Simulation summary

Calculations on holes in LaTiAsO2 [Cmcm] with HSE06 + SOC yield a Seebeck coefficient at 600 K and a carrier concentration of 1e+18 cm⁻³ of -12 uV/K, a Seebeck coefficient at 600 K and a carrier concentration of 1e+19 cm⁻³ of 63 uV/K and a Seebeck coefficient at 600 K and a carrier concentration of 1e+20 cm⁻³ of 78 uV/K.

With r²SCAN+U, we obtain for the strontium iron platinum oxide Sr3Fe2PtO9 [P-3m1] a D(E_F) of 0.36 per eV per atom.

Calculations on Ga2Sb2Se3Te3 [Imm2] with PBEsol yield a near-Fermi-level density of states (DOS, window half-width ≈ 0.2 eV) of 0.427 states/eV per atom.

With PBEsol, we obtain for B19 PtMo (under biaxial strain of +3% in the (001) plane) a near-Fermi-level density of states (DOS, window half-width ≈ 0.2 eV) of 0.848 states/eV per atom, an average Fermi velocity of 3.315 10⁵ m/s, a strain energy per atom of 46.80 meV/atom and an average in-plane normal stress (+ tensile, − compressive) of 15.57 GPa.

With r2SCAN, we obtain for intermetallic CaGa2 [Imma] a real relative permittivity (n² − k²) at 633 nm of 11 and an absorptive part ε_2 of the complex permittivity for 633 nm light of 26.

With r2SCAN, we obtain for the potassium mercury oxide K2HgO2 [I4/mmm] a pressure coefficient of the highest-frequency mode of 6.3 cm-1/GPa, a mode Grüneisen parameter γ of the highest optical phonon of 0.32, a minimum mode Grüneisen parameter γ_min (ω ≥ 50 cm-1) of -0.8 and a volumetric elastic modulus of 32 GPa.

With r2SCAN, we obtain for the strontium indium gallium sulfide Sr2InGaS5 [Cmc21] (at a temperature of 300 K) a lattice contribution to the thermal conductivity of 1.3 W m-1 K-1, a κ_lat without phonon-isotope scattering of 1.3 W m-1 K-1, a κ_lat (grain size 100 nm) of 1.1 W m-1 K-1, a phonon thermal diffusivity of 0.80 mm²/s, a constant-volume volumetric heat capacity ρc_v of 1.64 MJ/(m³ K) and a heat-capacity-weighted anharmonic linewidth-to-frequency ratio in percent of 3.5.

With r2SCAN, we obtain for calcite-type ytterbium borate (at a temperature of 300 K) a κ_L along a of 5.2 W m-1 K-1, a κ_lat (b axis) of 5.2 W m-1 K-1 and a LTC along the c-axis of 6.3 W m-1 K-1.

With r2SCAN, we obtain for Y5Mg4Pt2 [Pbam] a mean Bader atomic volume of yttrium of 20.4 Å3, a mean Bader atomic volume of magnesium of 24.0 Å3 and a mean Bader atomic volume of platinum of 39.3 Å3.

With r2SCAN, we obtain for intermetallic Sr4RhAg3 [Pmm2] a mean Bader effective charge Q_B of Sr of 1.28 e, a mean Bader effective charge Q_B of Rh of -1.61 e and a mean Bader effective charge Q_B of Ag of -1.17 e.

Calculations on CaScLi2Ga2 [P-3m1] (on the lattice of CaScCu2Ga2) with MACE-MPA-0 (machine-learned potential) yield a lowest optical phonon frequency at Γ (imaginary shown as negative) of 104.5 cm-1.

With LDA, we obtain for potassium ferrite (KFeO2) [Pbca] (remark: in its own antiferromagnetic order) a magnetic moment per atom of 0.00 μB per atom.

With r²SCAN+rVV10, we obtain for Rb3BrClF [P21/m] a nearest-neighbour Rb–F distance of 2.68 Å, a nearest-neighbour Rb–Cl distance of 3.25 Å and a nearest-neighbour Rb–Br distance of 3.43 Å.

Calculations on conduction-band electrons in sodium tantalum nitride NaTa3N5 [Cmcm] with HSE06 + SOC yield a Seebeck coefficient at 900 K and a carrier concentration of 1e+18 cm⁻³ of 9 uV/K, a Seebeck coefficient at 900 K and a carrier concentration of 1e+19 cm⁻³ of 9 uV/K, a Seebeck coefficient at 900 K and a carrier concentration of 1e+20 cm⁻³ of 10 uV/K and a Seebeck coefficient at 900 K and a carrier concentration of 1e+21 cm⁻³ of 17 uV/K.

Calculations on barium aluminum niobate (Ba2AlNbO6) [Fm-3m] with PBEsol yield an isotropic shear modulus μ (Hill approximation) of 103.8 GPa, a Young's modulus (Voigt–Reuss–Hill average) of 259.5 GPa, a second-order elastic constant C11 of 274.1 GPa, a second-order elastic constant C12 of 122.8 GPa and a second-order elastic constant C44 of 128.2 GPa.

Calculations on Na2RhTeO6 [R3] with r2SCAN yield a calculated band gap of 0.61 eV.